First-principles data

Compound & Space group & Functional & Result \\
\hline
KAg$_{3}$ZnC$_{6}$N$_{6}$ & P312, No. 149 & SevenNet-0 (machine-learned potential) & unit cell volume (Z = 1) 343.4 Å³ \\
Lu2MoO5 & C2/m & r2SCAN & unit cell volume (64 atoms) 811.5 Å³ \\